DFT results

With HSE06 hybrid DFT, we obtain for AuHg2GaTe4 (space group I-4) a conventional cell volume (Z = 2) of 522.9 Å³.